Calculated properties

r²SCAN predicts that Ca3Ag3Zn in C2/m has an enthalpy of formation of -0.30 eV/atom.